DFT-r2SCAN run on trigonal Hg4S2SeTe [P3m1] finished: lowest zone-centre optic mode frequency (negative when imaginary) = 14.01 cm⁻¹
PBE run on Σ5(310) grain boundary in copper with segregated molybdenum finished: specific grain-boundary energy = 0.329 J/m², GB segregation energy = -0.727 eV per solute, grain-boundary embrittlement energy E_emb = -0.583 eV per solute, weakest-bound solute segregation energy = -0.727 eV